crystal; space group; case; method; remark; result
ZnHgMg4Te6; P3m1; -; PBEsol; -; lowest optical phonon at the zone centre (negative if imaginary) 16.90 cm⁻¹
Sn2AsS; R-3m; uniaxial strain ∥ [11-20]: -2.4%; r2SCAN; -; lowest optical phonon at the zone centre (negative if imaginary) -43.27 cm⁻¹
Al3InP3As; Pm; in the GaAl3P3As lattice; MACE-MPA-0 (machine-learned potential); -; lowest optical phonon at the zone centre (negative if imaginary) 65.34 cm⁻¹
Ga2InP2Sb; Cm; -; PBEsol; -; "lowest optical phonon at the zone centre (negative if imaginary) 59.66 cm⁻¹; mean lattice thermal conductivity at 300 K 20.36 W/(m K); mean lattice thermal conductivity at 300 K with a single isotope of each element 20.78 W/(m K)"
LaAu2Al; R-3m; -; r2SCAN; -; lowest optical phonon at the zone centre (negative if imaginary) 82.06 cm⁻¹
Na3Rb2CsP2; R-3m; -; PBEsol+D3(BJ); -; lowest optical phonon at the zone centre (negative if imaginary) -26.88 cm⁻¹
Rh2FeSc3; P4/mmm; -; r2SCAN; doubtful; lowest optical phonon at the zone centre (negative if imaginary) 93.89 cm⁻¹
Ga3InNAs3; Pm; under biaxial strain of +2% in the (010) plane; PBEsol; -; lowest optical phonon at the zone centre (negative if imaginary) 54.95 cm⁻¹